r2SCAN run on trigonal CaAl2Si2O8 (CAS2) [P-3c1] finished: rms thermal displacement of O atoms parallel to c at 298 K = 0.085 Å, rms displacement of O perpendicular to c at 298 K = 0.088 Å
r2SCAN run on 5H-CaAlSi [P-6m2] finished: rms thermal displacement of Ca atoms parallel to c at 298 K = 0.095 Å, rms displacement of Ca perpendicular to c at 298 K = 0.106 Å, rms thermal displacement of Al atoms parallel to c at 298 K = 0.191 Å, rms displacement of Al perpendicular to c at 298 K = 0.080 Å, rms thermal displacement of Si atoms parallel to c at 298 K = 0.126 Å, rms displacement of Si perpendicular to c at 298 K = 0.078 Å
r2SCAN run on Ba2Mg3F10 [C2/m] finished: RMS atomic displacement (Ba, a axis, 298 K) = 0.089 Å, rms displacement of Ba along the b axis at 298 K = 0.095 Å, rms thermal displacement of Ba atoms parallel to c at 298 K = 0.091 Å, RMS atomic displacement (Mg, a axis, 298 K) = 0.080 Å, rms displacement of Mg along the b axis at 298 K = 0.079 Å, rms thermal displacement of Mg atoms parallel to c at 298 K = 0.088 Å
r2SCAN run on CrSi2 [Fddd] finished: RMS atomic displacement (Cr, a axis, 298 K) = 0.047 Å, rms displacement of Cr along the b axis at 298 K = 0.051 Å, rms thermal displacement of Cr atoms parallel to c at 298 K = 0.050 Å, RMS atomic displacement (Si, a axis, 298 K) = 0.057 Å, rms displacement of Si along the b axis at 298 K = 0.064 Å, rms thermal displacement of Si atoms parallel to c at 298 K = 0.060 Å
r2SCAN run on tetragonal ordered MgSn0.5Si0.5P2 [I-4] finished: rms thermal displacement of Mg atoms parallel to c at 298 K = 0.114 Å, rms displacement of Mg perpendicular to c at 298 K = 0.104 Å, rms thermal displacement of Sn atoms parallel to c at 298 K = 0.089 Å, rms displacement of Sn perpendicular to c at 298 K = 0.091 Å, rms thermal displacement of Si atoms parallel to c at 298 K = 0.084 Å, rms displacement of Si perpendicular to c at 298 K = 0.086 Å
r2SCAN run on monoclinic ordered In0.25Ga0.75N [Cm] finished: RMS atomic displacement (N, a axis, 298 K) = 0.066 Å, rms displacement of N along the b axis at 298 K = 0.066 Å, rms thermal displacement of N atoms parallel to c at 298 K = 0.066 Å
r2SCAN run on orthorhombic La2Ni2Zn [Immm] finished: RMS atomic displacement (La, a axis, 298 K) = 0.120 Å, rms displacement of La along the b axis at 298 K = 0.113 Å, rms thermal displacement of La atoms parallel to c at 298 K = 0.118 Å, RMS atomic displacement (Ni, a axis, 298 K) = 0.111 Å, rms displacement of Ni along the b axis at 298 K = 0.151 Å, rms thermal displacement of Ni atoms parallel to c at 298 K = 0.129 Å
r2SCAN run on popovite (Cu5O2(AsO4)2) finished: RMS atomic displacement (O, a axis, 298 K) = 0.092 Å, rms displacement of O along the b axis at 298 K = 0.093 Å, rms thermal displacement of O atoms parallel to c at 298 K = 0.103 Å
r2SCAN+rVV10 run on HfTeSe [C2/m] finished: RMS atomic displacement (Hf, a axis, 298 K) = 0.115 Å, rms displacement of Hf along the b axis at 298 K = 0.086 Å, rms thermal displacement of Hf atoms parallel to c at 298 K = 0.089 Å, RMS atomic displacement (Te, a axis, 298 K) = 0.101 Å, rms displacement of Te along the b axis at 298 K = 0.090 Å, rms thermal displacement of Te atoms parallel to c at 298 K = 0.095 Å
r2SCAN+U run on Ba2Ni7F18 [P-1] finished: RMS atomic displacement (Ba, a axis, 298 K) = 0.088 Å, rms displacement of Ba along the b axis at 298 K = 0.093 Å, rms thermal displacement of Ba atoms parallel to c at 298 K = 0.096 Å, RMS atomic displacement (Ni, a axis, 298 K) = 0.077 Å, rms displacement of Ni along the b axis at 298 K = 0.077 Å, rms thermal displacement of Ni atoms parallel to c at 298 K = 0.078 Å
r2SCAN run on monoclinic K3GdV2O8 [P2_1/m] finished: RMS atomic displacement (V, a axis, 298 K) = 0.085 Å, rms displacement of V along the b axis at 298 K = 0.087 Å, rms thermal displacement of V atoms parallel to c at 298 K = 0.079 Å, RMS atomic displacement (O, a axis, 298 K) = 0.134 Å, rms displacement of O along the b axis at 298 K = 0.143 Å, rms thermal displacement of O atoms parallel to c at 298 K = 0.123 Å
r2SCAN run on rhombohedral Sr3DyRhO6 [R-3c] finished: rms thermal displacement of O atoms parallel to c at 298 K = 0.074 Å, rms displacement of O perpendicular to c at 298 K = 0.085 Å
r2SCAN run on trigonal YAg2InO4 [P-3m1] finished: rms thermal displacement of Ag atoms parallel to c at 298 K = 0.077 Å, rms displacement of Ag perpendicular to c at 298 K = 0.150 Å, rms thermal displacement of Y atoms parallel to c at 298 K = 0.120 Å, rms displacement of Y perpendicular to c at 298 K = 0.066 Å, rms thermal displacement of In atoms parallel to c at 298 K = 0.087 Å, rms displacement of In perpendicular to c at 298 K = 0.073 Å
r2SCAN run on tetragonal Ba2Cu3O4F2 [I4/mmm] finished: rms thermal displacement of Ba atoms parallel to c at 298 K = 0.125 Å, rms displacement of Ba perpendicular to c at 298 K = 0.099 Å, rms thermal displacement of Cu atoms parallel to c at 298 K = 0.139 Å, rms displacement of Cu perpendicular to c at 298 K = 0.067 Å, rms thermal displacement of O atoms parallel to c at 298 K = 0.189 Å, rms displacement of O perpendicular to c at 298 K = 0.076 Å
r2SCAN run on orthorhombic IrSbS [Pca2_1] finished: RMS atomic displacement (Ir, a axis, 298 K) = 0.053 Å, rms displacement of Ir along the b axis at 298 K = 0.051 Å, rms thermal displacement of Ir atoms parallel to c at 298 K = 0.054 Å, RMS atomic displacement (Sb, a axis, 298 K) = 0.056 Å, rms displacement of Sb along the b axis at 298 K = 0.057 Å, rms thermal displacement of Sb atoms parallel to c at 298 K = 0.056 Å
r2SCAN+rVV10 run on sanguite (KCuCl3) [P21/c] finished: RMS atomic displacement (Cl, a axis, 298 K) = 0.171 Å, rms displacement of Cl along the b axis at 298 K = 0.154 Å, rms thermal displacement of Cl atoms parallel to c at 298 K = 0.139 Å
r2SCAN+U run on tetragonal ZnNiGeO4 [P4_122] finished: rms thermal displacement of Zn atoms parallel to c at 298 K = 0.072 Å, rms displacement of Zn perpendicular to c at 298 K = 0.069 Å, rms thermal displacement of Ni atoms parallel to c at 298 K = 0.064 Å, rms displacement of Ni perpendicular to c at 298 K = 0.062 Å, rms thermal displacement of Ge atoms parallel to c at 298 K = 0.057 Å, rms displacement of Ge perpendicular to c at 298 K = 0.056 Å
r2SCAN+rVV10 run on orthorhombic RbSrCl3 [Pnma] finished: RMS atomic displacement (Cl, a axis, 298 K) = 0.187 Å, rms displacement of Cl along the b axis at 298 K = 0.206 Å, rms thermal displacement of Cl atoms parallel to c at 298 K = 0.201 Å
r2SCAN run on triclinic Sr2Cu(HSeO3)2(SeO3)2 [P-1] finished: RMS atomic displacement (H, a axis, 298 K) = 0.160 Å, rms displacement of H along the b axis at 298 K = 0.164 Å, rms thermal displacement of H atoms parallel to c at 298 K = 0.199 Å, RMS atomic displacement (Se, a axis, 298 K) = 0.098 Å, rms displacement of Se along the b axis at 298 K = 0.101 Å, rms thermal displacement of Se atoms parallel to c at 298 K = 0.104 Å
r2SCAN run on hexagonal Ho3CuGeS7 [P6_3] finished: rms thermal displacement of Ho atoms parallel to c at 298 K = 0.100 Å, rms displacement of Ho perpendicular to c at 298 K = 0.086 Å, rms thermal displacement of Cu atoms parallel to c at 298 K = 0.144 Å, rms displacement of Cu perpendicular to c at 298 K = 0.090 Å, rms thermal displacement of Ge atoms parallel to c at 298 K = 0.074 Å, rms displacement of Ge perpendicular to c at 298 K = 0.084 Å
r2SCAN+U run on NiMnTeO6 [P42nm] finished: rms thermal displacement of Ni atoms parallel to c at 298 K = 0.052 Å, rms displacement of Ni perpendicular to c at 298 K = 0.061 Å, rms thermal displacement of Mn atoms parallel to c at 298 K = 0.048 Å, rms displacement of Mn perpendicular to c at 298 K = 0.053 Å, rms thermal displacement of Te atoms parallel to c at 298 K = 0.045 Å, rms displacement of Te perpendicular to c at 298 K = 0.049 Å
r2SCAN+U run on monoclinic MgVSi2O6 [C2/c] finished: RMS atomic displacement (Mg, a axis, 298 K) = 0.088 Å, rms displacement of Mg along the b axis at 298 K = 0.083 Å, rms thermal displacement of Mg atoms parallel to c at 298 K = 0.074 Å, RMS atomic displacement (V, a axis, 298 K) = 0.064 Å, rms displacement of V along the b axis at 298 K = 0.063 Å, rms thermal displacement of V atoms parallel to c at 298 K = 0.063 Å
r2SCAN+U run on trigonal Ba3Fe2NbO9 [P-3m1] finished: rms thermal displacement of O atoms parallel to c at 298 K = 0.081 Å, rms displacement of O perpendicular to c at 298 K = 0.083 Å
r2SCAN run on inverse spinel magnesium gallate [Imma] finished: RMS atomic displacement (Mg, a axis, 298 K) = 0.062 Å, rms displacement of Mg along the b axis at 298 K = 0.067 Å, rms thermal displacement of Mg atoms parallel to c at 298 K = 0.066 Å, RMS atomic displacement (Ga, a axis, 298 K) = 0.062 Å, rms displacement of Ga along the b axis at 298 K = 0.057 Å, rms thermal displacement of Ga atoms parallel to c at 298 K = 0.057 Å
r2SCAN+rVV10 run on AuAsSe [Pca21] finished: RMS atomic displacement (Se, a axis, 298 K) = 0.141 Å, rms displacement of Se along the b axis at 298 K = 0.091 Å, rms thermal displacement of Se atoms parallel to c at 298 K = 0.093 Å
r2SCAN run on orthorhombic YCoGe [Pnma] finished: RMS atomic displacement (Ge, a axis, 298 K) = 0.072 Å, rms displacement of Ge along the b axis at 298 K = 0.066 Å, rms thermal displacement of Ge atoms parallel to c at 298 K = 0.080 Å
r2SCAN run on monoclinic Ba5B4O10F2 [C2/c] finished: RMS atomic displacement (O, a axis, 298 K) = 0.127 Å, rms displacement of O along the b axis at 298 K = 0.113 Å, rms thermal displacement of O atoms parallel to c at 298 K = 0.133 Å, RMS atomic displacement (F, a axis, 298 K) = 0.146 Å, rms displacement of F along the b axis at 298 K = 0.123 Å, rms thermal displacement of F atoms parallel to c at 298 K = 0.111 Å
r2SCAN+rVV10 run on orthorhombic BaYAgSe2S [Cmcm] finished: RMS atomic displacement (Ag, a axis, 298 K) = 0.121 Å, rms displacement of Ag along the b axis at 298 K = 0.119 Å, rms thermal displacement of Ag atoms parallel to c at 298 K = 0.107 Å, RMS atomic displacement (Ba, a axis, 298 K) = 0.092 Å, rms displacement of Ba along the b axis at 298 K = 0.099 Å, rms thermal displacement of Ba atoms parallel to c at 298 K = 0.115 Å
r2SCAN run on orthorhombic Y4O4S3 [Amm2] finished: RMS atomic displacement (S, a axis, 298 K) = 0.111 Å, rms displacement of S along the b axis at 298 K = 0.090 Å, rms thermal displacement of S atoms parallel to c at 298 K = 0.084 Å
r2SCAN run on orthorhombic GdY3V4O16 [C222] finished: RMS atomic displacement (V, a axis, 298 K) = 0.060 Å, rms displacement of V along the b axis at 298 K = 0.070 Å, rms thermal displacement of V atoms parallel to c at 298 K = 0.070 Å, RMS atomic displacement (O, a axis, 298 K) = 0.087 Å, rms displacement of O along the b axis at 298 K = 0.100 Å, rms thermal displacement of O atoms parallel to c at 298 K = 0.100 Å
r2SCAN run on monoclinic Er2OS2 [P2_1/c] finished: RMS atomic displacement (S, a axis, 298 K) = 0.083 Å, rms displacement of S along the b axis at 298 K = 0.080 Å, rms thermal displacement of S atoms parallel to c at 298 K = 0.084 Å
r2SCAN+rVV10 run on triclinic AgBiP2S6 [P-1] finished: RMS atomic displacement (P, a axis, 298 K) = 0.098 Å, rms displacement of P along the b axis at 298 K = 0.099 Å, rms thermal displacement of P atoms parallel to c at 298 K = 0.099 Å, RMS atomic displacement (S, a axis, 298 K) = 0.113 Å, rms displacement of S along the b axis at 298 K = 0.117 Å, rms thermal displacement of S atoms parallel to c at 298 K = 0.117 Å